First-principles data

Rb2Hf(PO4)2 in P-3, trigonal | hybrid DFT (HSE06) | calculated smallest direct gap 6.59 eV | bandgap calculated with spin–orbit coupling (SOC) 6.56 eV | calculated SOC-corrected minimum direct gap 6.58 eV
SrPtH3 in C2/c | DFT (r2SCAN) | shortest Pt–H bond length 1.64 Å | shortest Sr–H bond length 2.50 Å
Ni3In2Ge in P6/mmm, hexagonal, (11-20) biaxial strain, ε_∥ = -2.4%, ε_⊥ = 0 | PET-MAD-S 1.6 (machine-learned potential) (remark: without LO-TO splitting) | highest-frequency Γ mode without LO–TO splitting 326 cm^-1
Li2CuPuCl8 in P-1, triclinic | r2SCAN+U+rVV10 | net magnetization 0.0 μB per atom